First-principles data

CuZn5 (Cm) by r2SCAN -> formation energy -0.06 eV/atom
NbCoAu (Cmcm) by r2SCAN (remark: metallic, and in good metals electrons carry most of the heat) -> bulk over shear modulus 2.86, longitudinal sound speed 4.56 km/s, transverse sound speed 2.23 km/s, mean sound speed 2.50 km/s, Debye temperature 300 K, minimum lattice thermal conductivity 0.81 W/(m K)
TlK$_6$Br$_8$ (P-31m) by r2SCAN+rVV10 shifted to the HSE06 gap -> refractive index at long wavelengths 1.97, electronic permittivity 3.87, refractive index at 589 nm 1.27, birefringence at long wavelengths 0.074, birefringence at 589 nm 0.105, onset of direct absorption at 1 per μm 0.81 eV
CuMoO4 (Cmcm) by r2SCAN+U -> field gradient Vzz (Cu) -21.6 ×10²¹ V/m², field gradient's asymmetry (Cu) 0.09, quadrupole coupling size (Cu) 115 MHz, highest NQR line (Cu) 57.5 MHz, field gradient Vzz (Mo) 2.94 ×10²¹ V/m², field gradient's asymmetry (Mo) 0.27
KF (Fm-3m), holes by r2SCAN + SOC (remark: The holes are so heavy that they may hop rather than move in bands, which the calculation assumes) -> Seebeck coefficient at 900 K (doping 1e+18 per cm³) 998 μV/K, Seebeck coefficient at 900 K (doping 1e+19 per cm³) 800 μV/K, Seebeck coefficient at 900 K (doping 1e+20 per cm³) 601 μV/K, Seebeck coefficient at 900 K (doping 1e+21 per cm³) 403 μV/K
AgNa$_4$Cl$_5$ (R-3m) by HSE06 (remark: without LO-TO splitting) -> highest zone-center phonon 245 cm-1
AlNiCrTi (F-43m), +1.2% uniaxial strain parallel to [001] by AM05 -> volume 12.8 Å³/atom
GaPt$_4$Si (P4/mmm) by r2SCAN -> electrons per atom (filled shells, Si 3p) 2.7, band centre from the Fermi level (filled shells, Si 3p) -5.64 eV
La$_6$Sr$_{21}$O$_{26}$ (Immm) by r2SCAN -> density 5.52 g/cm³, energy above competing phases 71 meV/atom, cohesive energy 5.43 eV/atom, states at Fermi level 0.21 per eV per atom
CrAg3 (I4/mmm) by PBEsol -> density 9.537 g/cm³, mean distance to the nearest neighbour 2.838 Å, lattice constant a 4.043 Å, lattice constant c 16.01 Å, mean distance from the Ag site to its 12 nearest neighbours 2.849 Å
Nb$_7$TaLi$_8$O$_{24}$ (R3) by r2SCAN (remark: without LO-TO splitting) -> highest zone-center phonon 893 cm-1
V$_3$C$_2$N (Immm) by PBEsol -> formation energy -0.76 eV/atom